crystal  space group  functional  result
Ca₄ScTa₃N₈  R3̄m  r2SCAN  Im ε_inter at ħω = 0.5 eV 2.3; Im ε_inter at ħω = 0.75 eV 7.3; Im ε_inter at ħω = 1 eV 2.2; Im ε_inter at ħω = 1.25 eV 1.3; Im ε_inter at ħω = 1.5 eV 0.65; Im ε_inter at ħω = 2 eV 0.43
Ti₃CoPt₂  P4/mmm  r2SCAN  Im ε_inter at ħω = 3 eV 16; Im ε_inter at ħω = 5 eV 12
TiMn₂Fe  F4̄3m  r2SCAN  Im ε_inter at ħω = 0.5 eV 46; Im ε_inter at ħω = 0.75 eV 47; Im ε_inter at ħω = 1 eV 56; Im ε_inter at ħω = 1.25 eV 65; Im ε_inter at ħω = 1.5 eV 45; Im ε_inter at ħω = 2 eV 30
Mg₇Pd₂Ag  P3m1  r2SCAN  Im ε_inter at ħω = 0.5 eV 124; Im ε_inter at ħω = 0.75 eV 45; Im ε_inter at ħω = 1 eV 34; Im ε_inter at ħω = 1.25 eV 19; Im ε_inter at ħω = 1.5 eV 10; Im ε_inter at ħω = 2 eV 4.8
Y2Rh4Ga3Ge  P-4m2  r2SCAN  Im ε_inter at ħω = 0.5 eV 68; Im ε_inter at ħω = 0.75 eV 42; Im ε_inter at ħω = 1 eV 43; Im ε_inter at ħω = 1.25 eV 31; Im ε_inter at ħω = 1.5 eV 22; Im ε_inter at ħω = 2 eV 15
FeCu₂Al₇  P4/mnc  r2SCAN  Im ε_inter at ħω = 0.5 eV 69; Im ε_inter at ħω = 0.75 eV 43; Im ε_inter at ħω = 1 eV 36; Im ε_inter at ħω = 1.25 eV 34; Im ε_inter at ħω = 1.5 eV 31; Im ε_inter at ħω = 2 eV 37
DyPt8P2  C2/m  r2SCAN  Im ε_inter at ħω = 3 eV 12; Im ε_inter at ħω = 5 eV 7.6
VRh₅  Cmmm  r2SCAN  Im ε_inter at ħω = 0.5 eV 172; Im ε_inter at ħω = 0.75 eV 127; Im ε_inter at ħω = 1 eV 95; Im ε_inter at ħω = 1.25 eV 85; Im ε_inter at ħω = 1.5 eV 70; Im ε_inter at ħω = 2 eV 46
LaRu₂GeAs  I4mm  r2SCAN  Im ε_inter at ħω = 3 eV 11; Im ε_inter at ħω = 5 eV 9.8
YSc₃Pd₂  Pmc2₁  r2SCAN  Im ε_inter at ħω = 0.5 eV 65; Im ε_inter at ħω = 0.75 eV 33; Im ε_inter at ħω = 1 eV 23; Im ε_inter at ħω = 1.25 eV 22; Im ε_inter at ħω = 1.5 eV 23; Im ε_inter at ħω = 2 eV 14
Ba₂Ag₃In₄Ga  P4̄m2  r2SCAN  Im ε_inter at ħω = 3 eV 9.3; Im ε_inter at ħω = 5 eV 4.5
ScHfSi₄  Amm2  r2SCAN  Im ε_inter at ħω = 3 eV 17; Im ε_inter at ħω = 5 eV 13
Ba₂SrGe₆  Immm  r2SCAN  Im ε_inter at ħω = 0.5 eV 5.2; Im ε_inter at ħω = 0.75 eV 2.5; Im ε_inter at ħω = 1 eV 2.0; Im ε_inter at ħω = 1.25 eV 3.9; Im ε_inter at ħω = 1.5 eV 9.0; Im ε_inter at ħω = 2 eV 12
SrAg₆Al₆  Immm  r2SCAN  Im ε_inter at ħω = 3 eV 11; Im ε_inter at ħω = 5 eV 4.1
Ti₂Ta₂Nb₃  C2/m  r2SCAN  Im ε_inter at ħω = 3 eV 16; Im ε_inter at ħω = 5 eV 16
SrY5Ag6  Cmmm  r2SCAN  Im ε_inter at ħω = 0.5 eV 69; Im ε_inter at ħω = 0.75 eV 47; Im ε_inter at ħω = 1 eV 21; Im ε_inter at ħω = 1.25 eV 10; Im ε_inter at ħω = 1.5 eV 6.1; Im ε_inter at ħω = 2 eV 4.8
Sr₃Au₃Zn₂  Cmcm  r2SCAN  Im ε_inter at ħω = 0.5 eV 73; Im ε_inter at ħω = 0.75 eV 46; Im ε_inter at ħω = 1 eV 38; Im ε_inter at ħω = 1.25 eV 28; Im ε_inter at ħω = 1.5 eV 19; Im ε_inter at ħω = 2 eV 14
TaP₃  Imm2  r2SCAN  Im ε_inter at ħω = 0.5 eV 24; Im ε_inter at ħω = 0.75 eV 14; Im ε_inter at ħω = 1 eV 14; Im ε_inter at ħω = 1.25 eV 13; Im ε_inter at ħω = 1.5 eV 14; Im ε_inter at ħω = 2 eV 11
Au₂InSb  Amm2  r2SCAN  Im ε_inter at ħω = 3 eV 11; Im ε_inter at ħω = 5 eV 4.4
Ru₂Si  Cm  r2SCAN  Im ε_inter at ħω = 0.5 eV 80; Im ε_inter at ħω = 0.75 eV 61; Im ε_inter at ħω = 1 eV 46; Im ε_inter at ħω = 1.25 eV 33; Im ε_inter at ħω = 1.5 eV 33; Im ε_inter at ħω = 2 eV 26
MgIr6Al5  Immm  r2SCAN  Im ε_inter at ħω = 0.5 eV 16; Im ε_inter at ħω = 0.75 eV 18; Im ε_inter at ħω = 1 eV 16; Im ε_inter at ħω = 1.25 eV 18; Im ε_inter at ħω = 1.5 eV 18; Im ε_inter at ħω = 2 eV 14
La₃Y₂Ag₃  Immm  r2SCAN  Im ε_inter at ħω = 3 eV 8.0; Im ε_inter at ħω = 5 eV 5.1
HfTaSe₄  P2/m  r2SCAN+rVV10  Im ε_inter at ħω = 3 eV 3.5; Im ε_inter at ħω = 5 eV 8.3
Sr2GaGe3  Cm  r2SCAN  Im ε_inter at ħω = 0.5 eV 14; Im ε_inter at ħω = 0.75 eV 11; Im ε_inter at ħω = 1 eV 7.6; Im ε_inter at ħω = 1.25 eV 6.1; Im ε_inter at ħω = 1.5 eV 7.7; Im ε_inter at ħω = 2 eV 11